Within GGA-PBE, the tantalum niobium cobalt carbide TaNb5Co10C4 [P4/m] is found to have a cell volume V of 231.4 Å³ and a number of atoms in the cell of 20.
Within HSE, the magnesium beryllium oxide MgBe2O3 [Cmc2_1] is found to have a unit-cell volume of 195.1 Å³ and a number of atoms in the cell of 24.
alpha-quartz GeO2 [P3221] was studied in PET-OMAD-S+D3(BJ) (machine-learned potential), where its conventional cell volume (9 atoms) equals 117.7 Å³.
Within PET-OMat-S (machine-learned potential), the palladium nickel indium antimonide Pd3Ni3In2Sb2 [Pmm2] is found to have a unit cell volume (Z = 1) of 177.8 Å³.
In3AsSb2 [F222] was studied in MACE-MPA-0 (machine-learned potential), where its unit cell volume (24 atoms) equals 639.5 Å³.
CsCrON [Imma] was studied in GGA-PBE, where its cell volume (16 atoms) equals 290.7 Å³.
the beryllium zinc sulfide BeZnS2 [P-4m2] was studied in r²SCAN, where its cell volume V equals 67.54 Å³ and its number of formula units Z equals 1.
Cs16Li16Co7O28(CO4) [P1] was studied in r2SCAN+U, where its unit cell volume equals 1175 Å³ and its number of atoms in the cell equals 72.
alpha-Zr was studied in TPSS, where its unit cell volume equals 46.07 Å³, its number of atoms in the cell equals 2 and its volume per atom equals 23.03 Å³.
Within r²SCAN, the gadolinium bismuth niobium oxide GdBiNb2O8 [C2] is found to have a unit-cell volume (Z = 2) of 310.8 Å³.
Within GAM, K2H2TeS [Cm] is found to have a unit cell volume (Z = 2) of 326.7 Å³ and a volume per atom of 27.22 Å³.
Within LDA, Br4ICl3 [Imm2] is found to have a cell volume (Z = 2) of 438.3 Å³.